YSeF (space group P-6m2) by DFT (r2SCAN) -> formation energy -3.2 eV/atom
Sr3Pt3Zn8 (space group Immm) by DFT (r2SCAN) -> formation energy -0.5 eV/atom
SbO(AsO4) (space group P212121) by DFT (r2SCAN) -> formation energy -1.4 eV/atom
Li3AlGeO5 (space group Pna21) by DFT (r2SCAN) -> formation energy -2.5 eV/atom
BaCaBiBr (space group R-3m) by DFT (LDA) -> formation energy -1.7 eV/atom
V2WRu (space group Fm-3m) by DFT (r2SCAN) -> formation energy -0.2 eV/atom
La3YAu4Si4 (space group C2/m) by DFT (r2SCAN) -> formation energy -0.9 eV/atom
Hf2V2C3N (space group R-3m) by vdW-DF2 -> formation energy -0.9 eV/atom
delta-AuSn by BLYP -> formation energy -0.2 eV/atom [experiment: formation enthalpy = -30.5 kJ/mol (hexagonal, 298 K)]
PbRe2O8 (space group P31m) by DFT (r2SCAN) -> formation energy -1.7 eV/atom
lorándite TlAsS2 by revPBE (remark: it relaxed far from the starting structure) -> formation energy -0.3 eV/atom
Ag3TlBi2O6 (space group C2/m) by DFT (r2SCAN) -> formation energy -0.7 eV/atom